formula, space group, theory, conventional cell volume (9 atoms) [Å³]
hexagonal LaPdPb, P-62m, DFT (r2SCAN), 225.4